PtCu6O8 (space group P-1) by r²SCAN → total magnetic moment 0.00 μB per formula unit